Simulation summary

Compound & Symmetry & Functional & ħω_ph at 50% of cumulative ρ(77 K) [meV] \\
\hline
Pt₄LaGe₁₂ & Im3̄ & DFT (r2SCAN) & 9.1 \\
InPdSr & Pnma & DFT (r2SCAN) & 9.5 \\